Simulation summary

crystal, symmetry, method, result
Ho-Zn compound Ho6Zn23, Fm-3m, r²SCAN, number of electrons per f.u. not assigned to any atom 0.24
palladium aluminum selenide (Pd5AlSe), P4/mmm, r²SCAN, spectral reflectance R(λ) at 450 nm 56 %; spectral reflectance R(λ) at 550 nm 59 %; spectral reflectance R(λ) at 633 nm 67 %; spectral reflectance R(λ) at 650 nm 68 %